Within HSE06, Tm2CdO2Cl4 (P-3m1) (remark: 4f levels left out) is found to have a calculated least direct gap of 5.52 eV.
Within r2SCAN, K7LiSi8 (Pa-3) is found to have a formation energy of -0.17 eV per atom.
The hydrogen interstitial in InAlTe3 (Cc) (in the growth limit that most favours this defect) was studied in r²SCAN+rVV10 with HSE06 band edges, where its formation energy with Fermi level in mid gap equals 1.42 eV.
Within PBEsol+DMFT at 600 K with J = 0.2 eV and a fixed double counting, K9Ti9SbTe17 (P3m1) (j: 0.2, double counting: fixed, kelvin: 600) is found to have a magnetic ions' share of the states at the poorer edge of the gap by DMFT, taken as 0 if there is no gap or a wide band sets it of 0.00 %.
Ti3Ta2NbCu3Ru3 (Cmm2) was studied in r2SCAN, where its lowest optical phonon at the zone centre (negative if imaginary) equals 63.74 cm⁻¹.
Hole carriers in BaSr(SeO4)2 (R-3) was studied in HSE06 + spin-orbit coupling (remark: The holes are so heavy that they may hop rather than move in bands, which the calculation assumes), where its Seebeck coefficient at 300 K (doping 1e+18 per cm³) equals 742 μV/K, its Seebeck coefficient at 300 K (doping 1e+19 per cm³) equals 544 μV/K, its Seebeck coefficient at 300 K (doping 1e+20 per cm³) equals 350 μV/K and its Seebeck coefficient at 300 K (doping 1e+21 per cm³) equals 179 μV/K.
Within PET-OMat-S (machine-learned potential), TiNbV2N4 (P4/mmm) is found to have a shear modulus (Hill average) of 139.6 GPa, a Young's modulus (Hill average) of 358.6 GPa, an elastic constant C11 of 456.7 GPa, an elastic constant C12 of 245.7 GPa, an elastic constant C13 of 128.0 GPa and an elastic constant C33 of 585.4 GPa.
Within r2SCAN, TlSCN (Pbcm) is found to have an energy above hull of 165 meV/atom, a cohesive energy of 4.37 eV/atom, a density of 5.02 g/cm³ and a formation energy with spin-orbit coupling of 0.038 eV/atom. In the lab, TlSCN (Pbcm) shows a density of 4.96 g/cm³ and a formation enthalpy of 6.8 kcal/mol (single crystal, 298 K).
Within r²SCAN+rVV10, BaBi4O6Cl2 (I4/mmm) is found to have a field gradient Vzz (Ba) of -29.1 ×10²¹ V/m², a field gradient's asymmetry (Ba) of 0.00, a quadrupole coupling size (Ba) of 166 MHz, a highest NQR line (Ba) of 83.0 MHz, a field gradient Vzz (Cl) of -4.16 ×10²¹ V/m² and a field gradient's asymmetry (Cl) of 0.00.
C migration by the interstitial mechanism in HfO2 (monoclinic, charge +4) was studied in r2SCAN (remark: this method missed its lab check), where its migration barrier (along [0 0 1]) equals 0.69 eV.
An osmium-on-selenium substitution in Au2(SeO3)2(SeO4) (Cmc21) was studied in the study of a defect (r²SCAN+rVV10, along one configuration coordinate), where its width of the defect's emission band at half its height, at 300 K equals 0.43 eV and its defect's Huang-Rhys factor equals 6.1.
Sr2PdAl2Ga (P-6m2) was studied in PET-OMat-S (machine-learned potential), where its elastic Debye temperature equals 253.2 K.
Within PBEsol, ordered YAs0.5Sb0.5 (P4/mmm) is found to have a density of states within about 0.2 eV of the Fermi level of 0.118 states/eV per atom.
Within r²SCAN+rVV10, BaPmAgTe3 (Cmcm) is found to have a mean Bader charge (Ag) of 0.00 e, a mean Bader charge (Ba) of 1.42 e, a mean Bader charge (Pm) of 1.76 e and a mean Bader charge (Te) of -1.06 e.
Within r²SCAN+D3(BJ)-ATM, ordered Mg0.8Hg0.2Te (R3m) (remark: doubtful: it includes the strain energy of another functional's geometry) is found to have a formation energy of -0.86 eV per atom.
Within HSE06@PBE, Ag2AlGaTe4 (I-4) is found to have a calculated band gap of 1.50 eV.
Hole carriers in La2ZnPdO6 (P21/c) was studied in r²SCAN + spin-orbit coupling, where its Seebeck coefficient at 300 K (doping 1e+18 per cm³) equals 649 μV/K, its Seebeck coefficient at 300 K (doping 1e+19 per cm³) equals 452 μV/K, its Seebeck coefficient at 300 K (doping 1e+20 per cm³) equals 264 μV/K and its Seebeck coefficient at 300 K (doping 1e+21 per cm³) equals 125 μV/K.
Sc2Hf3ZrN6 (C2/m) was studied in r2SCAN, where its field gradient Vzz (Sc) equals -0.14 ×10²¹ V/m², its field gradient's asymmetry (Sc) equals 0.76, its quadrupole coupling size (Sc) equals 0.762 MHz, its highest NQR line (Sc) equals 0.153 MHz, its field gradient Vzz (Zr) equals 0.30 ×10²¹ V/m² and its field gradient's asymmetry (Zr) equals 0.98.
CaYO(BO3) (Pnma) was studied in r2SCAN, where its electron density of states mass equals 0.63 m_e, its effective density of conduction states at 300 K equals 1.2e+19 per cm³, its distance to the next conduction band equals 0.26 eV, its hole mass equals 2.7 m_e, its hole density of states mass equals 3.1 m_e and its effective density of valence states at 300 K equals 1.4e+20 per cm³.
Within rMS-RPBEl, Hf2Zr2FeCoNi2 (Amm2) ((2,2) superlattice) is found to have a density of states within about 0.4 eV of the Fermi level of 0.812 states/eV per atom.
SrAg4Si2 (Cmmm) was studied in r2SCAN, where its mean Bader charge (Sr) equals 1.40 e, its mean Bader charge (Ag) equals -0.22 e and its mean Bader charge (Si) equals -0.26 e.
Within r²SCAN+D3(BJ)-ATM, Na2Li2ZrO4 (C2/m) is found to have a calculated band gap of 4.05 eV.
Ca3FeN3 (P63/m) was studied in r2SCAN, where its states at the Fermi level per eV per atom of its element (Ca 3d) equals 0.095, its states at the Fermi level per eV per atom of its element (Fe 3d) equals 0.32 and its states at the Fermi level per eV per atom of its element (N 2p) equals 0.14.
C9H16O5S (P21) was studied in r²SCAN+rVV10, where its bulk modulus equals 15 GPa.